Simulation summary

Within DFT (r2SCAN), CoCu$_6$Ga$_3$ (P4/mmm, tetragonal) is found to have a net magnetic moment of 0.8 μB per formula unit. Within DFT (r2SCAN), AcTaO$_4$ (C2/c, monoclinic) is found to have a net magnetic moment of 0.00 μB per formula unit.